{"formula": "RbCo(SO4)2", "sg": "P-1", "xc": "r2SCAN+U", "hole mass 14° off the a-axis [m0]": 4.6, "hole effective mass along a direction 6° from [01−1] [m0]": 9.1, "effective hole mass at 25 degrees from the direction perpendicular to the a–c plane [m0]": 16}
{"formula": "tetragonal AsF5 (arsenic pentafluoride)", "sg": "I4/m, No. 87", "xc": "r2SCAN+rVV10", "hole effective mass in the ab plane [m0]": 27}